Simulation summary

We ran r²SCAN+SOC on TaNbMo2P4 (Amm2) and found that its volume of the conventional unit cell is 242.2 Å³, its number of formula units Z is 2 and its volume per atom is 15.14 Å³.

When hexagonal BaHfSe3 (P63/mmc) is calculated with DFT (PBE), the unit cell volume (10 atoms) is 288.5 Å³.